Computed values

CuNa₅O₂S in #123, negative charge carriers (e⁻) | r²SCAN+SOC | Seebeck coefficient at 300 K (doping 1e+18 per cm³) -434 μV/K | Seebeck coefficient at 300 K (doping 1e+19 per cm³) -241 μV/K | Seebeck coefficient at 300 K (doping 1e+20 per cm³) -88 μV/K | Seebeck coefficient at 300 K (doping 1e+21 per cm³) -55 μV/K
ZrHfO₄ in #88, negative charge carriers (e⁻) | HSE06+SOC | Seebeck coefficient at 300 K (doping 1e+18 per cm³) -491 μV/K | Seebeck coefficient at 300 K (doping 1e+19 per cm³) -296 μV/K | Seebeck coefficient at 300 K (doping 1e+20 per cm³) -124 μV/K | Seebeck coefficient at 300 K (doping 1e+21 per cm³) -82 μV/K
Cs₂GeCl₆ in #225, p-type transport | r²SCAN+SOC | Seebeck coefficient at 300 K (doping 1e+18 per cm³) 742 μV/K | Seebeck coefficient at 300 K (doping 1e+19 per cm³) 544 μV/K | Seebeck coefficient at 300 K (doping 1e+20 per cm³) 347 μV/K | Seebeck coefficient at 300 K (doping 1e+21 per cm³) 158 μV/K
SnCaF₆ in #148, negative charge carriers (e⁻) | HSE06+SOC | Seebeck coefficient at 300 K (doping 1e+18 per cm³) -449 μV/K | Seebeck coefficient at 300 K (doping 1e+19 per cm³) -255 μV/K | Seebeck coefficient at 300 K (doping 1e+20 per cm³) -94 μV/K | Seebeck coefficient at 300 K (doping 1e+21 per cm³) -22 μV/K
CdSiN2 in Pna21, holes | HSE06+SOC | Seebeck coefficient at 300 K (doping 1e+18 per cm³) 598 μV/K | Seebeck coefficient at 300 K (doping 1e+19 per cm³) 401 μV/K | Seebeck coefficient at 300 K (doping 1e+20 per cm³) 212 μV/K | Seebeck coefficient at 300 K (doping 1e+21 per cm³) 74 μV/K
Zr₇Ca₂O₁₆ in #148, negative charge carriers (e⁻) | HSE06+SOC | Seebeck coefficient at 300 K (doping 1e+18 per cm³) -728 μV/K | Seebeck coefficient at 300 K (doping 1e+19 per cm³) -529 μV/K | Seebeck coefficient at 300 K (doping 1e+20 per cm³) -330 μV/K | Seebeck coefficient at 300 K (doping 1e+21 per cm³) -127 μV/K
CuK₅Sb₂ in #166, p-type transport | r²SCAN+SOC (remark: The undoped crystal's own electrons and holes change the coefficient by 10 μV/K or more up to 10¹⁸ per cm³ at 900 K, and the second set's often at heavier doping and lower temperature too. Those values hang on the gap, and on giving electrons and holes the same relaxation time. r2SCAN usually makes a gap too narrow. HSE06 gives these bands a gap of 1.34 eV) | Seebeck coefficient at 300 K (doping 1e+18 per cm³) 534 μV/K | Seebeck coefficient at 300 K (doping 1e+19 per cm³) 339 μV/K | Seebeck coefficient at 300 K (doping 1e+20 per cm³) 170 μV/K | Seebeck coefficient at 300 K (doping 1e+21 per cm³) 95 μV/K
Zn3BeS4 in R3m, holes | r²SCAN+SOC | Seebeck coefficient at 300 K (doping 1e+18 per cm³) 544 μV/K | Seebeck coefficient at 300 K (doping 1e+19 per cm³) 349 μV/K | Seebeck coefficient at 300 K (doping 1e+20 per cm³) 168 μV/K | Seebeck coefficient at 300 K (doping 1e+21 per cm³) 48 μV/K
Ga₂CaBa₂As₄ in #12, p-type transport | r²SCAN+SOC (remark: The undoped crystal's own electrons and holes change the coefficient by 10 μV/K or more up to 10¹⁸ per cm³ at 300 K, up to 10²⁰ at 600 K and up to 10²⁰ at 900 K, and the second set's often at heavier doping and lower temperature too. Those values, of which some even have their sign reversed, hang on the gap, and on giving electrons and holes the same relaxation time. r2SCAN usually makes a gap too narrow. HSE06 gives these bands a gap of 0.52 eV) | Seebeck coefficient at 300 K (doping 1e+18 per cm³) 290 μV/K | Seebeck coefficient at 300 K (doping 1e+19 per cm³) 375 μV/K | Seebeck coefficient at 300 K (doping 1e+20 per cm³) 195 μV/K | Seebeck coefficient at 300 K (doping 1e+21 per cm³) 53 μV/K
BiCuMo2O8 in P1, electrons | HSE06+SOC | Seebeck coefficient at 300 K (doping 1e+18 per cm³) -652 μV/K | Seebeck coefficient at 300 K (doping 1e+19 per cm³) -454 μV/K | Seebeck coefficient at 300 K (doping 1e+20 per cm³) -264 μV/K | Seebeck coefficient at 300 K (doping 1e+21 per cm³) -114 μV/K
ZrSiSe in P4/nmm, electrons | HSE06+SOC | Seebeck coefficient at 300 K (doping 1e+21 per cm³) -37 μV/K
Bi2O2S in P-3m1, holes | r²SCAN+SOC | Seebeck coefficient at 300 K (doping 1e+18 per cm³) 627 μV/K | Seebeck coefficient at 300 K (doping 1e+19 per cm³) 431 μV/K | Seebeck coefficient at 300 K (doping 1e+20 per cm³) 250 μV/K | Seebeck coefficient at 300 K (doping 1e+21 per cm³) 100 μV/K
NaReO4 in I41/a, holes | r²SCAN+SOC | Seebeck coefficient at 300 K (doping 1e+18 per cm³) 696 μV/K | Seebeck coefficient at 300 K (doping 1e+19 per cm³) 499 μV/K | Seebeck coefficient at 300 K (doping 1e+20 per cm³) 310 μV/K | Seebeck coefficient at 300 K (doping 1e+21 per cm³) 162 μV/K
Au₂BaF₈ in #82, negative charge carriers (e⁻) | HSE06+SOC (remark: The electrons are so heavy that they may hop rather than move in bands, which the calculation assumes) | Seebeck coefficient at 300 K (doping 1e+18 per cm³) -750 μV/K | Seebeck coefficient at 300 K (doping 1e+19 per cm³) -552 μV/K | Seebeck coefficient at 300 K (doping 1e+20 per cm³) -354 μV/K | Seebeck coefficient at 300 K (doping 1e+21 per cm³) -157 μV/K
MoBaO₄ in #141, negative charge carriers (e⁻) | HSE06+SOC | Seebeck coefficient at 300 K (doping 1e+18 per cm³) -501 μV/K | Seebeck coefficient at 300 K (doping 1e+19 per cm³) -305 μV/K | Seebeck coefficient at 300 K (doping 1e+20 per cm³) -130 μV/K | Seebeck coefficient at 300 K (doping 1e+21 per cm³) -33 μV/K
KAuS₂O₈ in #15, negative charge carriers (e⁻) | r²SCAN+SOC (remark: The electrons are so heavy that they may hop rather than move in bands, which the calculation assumes) | Seebeck coefficient at 300 K (doping 1e+18 per cm³) -766 μV/K | Seebeck coefficient at 300 K (doping 1e+19 per cm³) -567 μV/K | Seebeck coefficient at 300 K (doping 1e+20 per cm³) -369 μV/K | Seebeck coefficient at 300 K (doping 1e+21 per cm³) -172 μV/K